We ran DFT (PBEsol) on CeCu2Pb2 intermetallic in I4/mmm (remark: doubtful) and found that its average DOS within approximately ±0.2 eV of the Fermi level is 2.178 states/eV per atom.

We ran hybrid DFT (HSE06) on Ta3V(PO4)6 in P1 and found that its theoretical minimum vertical gap between the valence and conduction bands is 3.41 eV and its theoretical Eg^SOC is 3.40 eV.

When F-43m GaSb(100) on I4/mcm SrS2(001) is calculated with r2SCAN+rVV10 with HSE06 band edges, the valence band lineup (GaSb measured from SrS2) is 0.62 eV and the conduction band lineup (GaSb measured from SrS2) is -1.14 eV.

When Ba2BN2Br in R-3m is calculated with DFT (PBEsol), the directionally averaged long-wavelength refractive index is 1.962 and the optical anisotropy Δn (ne − no) is 0.043.